| Crystal | System | Theory | Remark | Result |
|---|---|---|---|---|
| amorphous Si3N4 | B on Si's site, mean over sites, Fermi level at the valence band's top, against α-rhombohedral B and Si | DFT (r2SCAN) | the same calculation in HSE06 failed its lab check in oxides; a learned potential made the glass | ΔHf of the defect, charge state 0 1.60 eV; ΔHf of the defect, charge state -1 1.90 eV |
| glassy O-Sn (33.3 at.% Sn, balance O) | F interstitial (F_i), mean over sites, Fermi level at the valence band's top, against F2 molecules | hybrid DFT (HSE06) | this method failed its lab check; a learned potential made the glass | ΔHf of the defect, charge state 0 -0.64 eV; ΔHf of the defect, charge state -1 0.48 eV |
| glassy O-Ta (28.6 at.% Ta, balance O) | Ta-site Sc (Sc_Ta), mean over sites, Fermi level at the valence band's top, against hcp Sc and bcc Ta | DFT (r2SCAN) | the same calculation in HSE06 failed its lab check; a learned potential made the glass | ΔHf of the defect, charge state 0 2.44 eV; ΔHf of the defect, charge state -1 3.70 eV; ΔHf of the defect, charge state -2 4.33 eV |
| glassy O-Al (40 at.% Al, balance O) | Al-site Se (Se_Al), mean over sites, Fermi level at the valence band's top, against trigonal Se and fcc Al | DFT (r2SCAN) | the same calculation in HSE06 failed its lab check; a learned potential made the glass | ΔHf of the defect, charge state +3 7.51 eV; ΔHf of the defect, charge state +2 6.69 eV; ΔHf of the defect, charge state +1 6.18 eV; ΔHf of the defect, charge state 0 8.14 eV |